compound & space group & case & functional & result \\
\hline
monoclinic SrGeP$_2$O$_8$ & C2/m, monoclinic & (001) in-plane biaxial strain of -2.4% & HSE06 hybrid DFT & calculated band gap E$_g$ 6.79 eV \\
orthorhombic Cd$_3$SeTe$_2$ & Imm2, orthorhombic & - & r2SCAN meta-GGA & formation energy per atom -0.62 eV/atom \\
tetragonal Li$_2$AlBS$_4$ & I$\bar{4}$, tetragonal & - & evGW0 from r2SCAN & E$_g$^dir (evGW₀) 5.10 eV \\
tetragonal SrRh$_2$GaSn & P4/nmm, tetragonal & - & r2SCAN meta-GGA & CIE 1976 lightness 79; CIE a* 3; colour coordinate b* 0.00; chroma C* 3 \\